| Formula | Space group | System | experiment | Theory | Remark | Result |
|---|---|---|---|---|---|---|
| Hg4TeSe2S | I-42m | holes | - | r²SCAN + SOC | The undoped crystal's own electrons and holes change the coefficient by 10 μV/K or more up to 10¹⁹ per cm³ at 300 K, up to 10²⁰ at 600 K and up to 10²⁰ at 900 K, and the second set's often at heavier doping and lower temperature too. Those values, of which some even have their sign reversed, hang on the gap, and on giving electrons and holes the same relaxation time. r2SCAN usually makes a gap too narrow. HSE06 gives these bands a gap of 0.03 eV | Seebeck coefficient at 900 K (doping 1e+18 per cm³) -42 μV/K; Seebeck coefficient at 900 K (doping 1e+19 per cm³) -16 μV/K; Seebeck coefficient at 900 K (doping 1e+20 per cm³) 166 μV/K; Seebeck coefficient at 900 K (doping 1e+21 per cm³) 120 μV/K |
| Al4ZrTi2O12 | R-3 | - | - | PET-OMat-S (machine-learned potential) | - | volume 10.0 Å³ per atom |
| BaTaVO6 | P3 | - | - | DFT-HSE06 | - | theoretical band gap 4.09 eV |
| Mg2HgMnTe4 | P3m1 | - | - | SevenNet-0 (machine-learned potential) | not the ground state; without LO-TO splitting | highest zone-center phonon frequency 246 cm⁻¹ |
| Nb2B3(010) [Cmcm]/Ta2O5(111) [C2/c] | - | - | - | r²SCAN+rVV10 | this method failed a lab check: work of separation | work of separation 2.66 J/m² |
| MoSi2-type Ti2Pd | I4/mmm | -2.25% uniaxial strain along [100] | - | PBEsol+DMFT | - | largest lasting moment of a d shell in the paramagnet 0.108 μB; largest instantaneous moment of a d shell 1.663 μB; mass enhancement of the quasiparticles 1.174 |
| Tl2MgBrCl3 | Immm | - | - | r²SCAN+rVV10 | - | distance to the next valence band 0.97 eV |
| CrMnFeGa | I-4m2 | - | - | DFT-r2SCAN | - | quadrupole coupling size (Mn) 7.39 MHz; highest NQR line (Mn) 2.22 MHz; field gradient Vzz (Fe) 5.16 ×10²¹ V/m²; field gradient's asymmetry (Fe) 0.00; field gradient Vzz (Ga) -1.77 ×10²¹ V/m²; field gradient's asymmetry (Ga) 0.00 |
| In2Al3GaAs4P2 | Cm | - | - | evGW@r²SCAN | - | theoretical band gap 1.67 eV |
| ZrGaAl2 | I4/mmm | external pressure of 15 GPa | - | DFT (LDA) | - | density of states within about 0.2 eV of the Fermi level 0.288 states/eV per atom; mean Fermi velocity 6.833 10⁵ m/s |
| Pd12Cu3Sn | P4/mmm | - | - | DFT-r2SCAN | - | nearest neighbours (Pd–Cu) 2.70 Å; nearest neighbours (Pd–Pd) 2.70 Å; nearest neighbours (Pd–Sn) 2.76 Å |
| CuScHfS4 | Imma | vacancy on the Hf sublattice, at the defect's most favorable μ limit | - | r²SCAN with HSE06 band edges | further charges may be stable | formation energy with Fermi level at valence band top (charge +2) 3.35 eV; formation energy with Fermi level at valence band top (charge 0) 3.14 eV; formation energy with Fermi level at valence band top (charge -1) 4.35 eV; formation energy with Fermi level at valence band top (charge -2) 4.41 eV; formation energy with Fermi level at valence band top (charge -3) 5.01 eV; formation energy with Fermi level at valence band top (charge -4) 5.33 eV |
| Ni3NbO6 | Pna21 | - | - | r²SCAN+U | the magnetic order is undecided | largest atomic moment 1.67 μB; magnetisation 0.11 T; lead of parallel spins over the best other order -40 meV per magnetic atom |
| rocksalt MgSe | Fm-3m | - | MgSe (zinc blende, F-43m): band gap = 4.05 eV (300 K) | AM05 | - | theoretical band gap 1.87 eV |
| C2/c Nb2O5(100) on F-43m AlSb(110) | - | - | - | r²SCAN+rVV10 with HSE06 band edges | - | valence offset (film less substrate) -3.40 eV; conduction offset (film less substrate) -0.846 eV |
| YbAl3 | Pm-3m | - | - | DFT-r2SCAN | - | wavelength (dip in reflectance) 700 nm; reflectance (dip in reflectance) 54 % |